DFT results

CsAmSe2 (P63/mmc) by r2SCAN+rVV10 => net magnetization 1.50 μ_B/atom
GdS2Br2 (P-1) by r2SCAN+rVV10 => net magnetization 0.00 μ_B/atom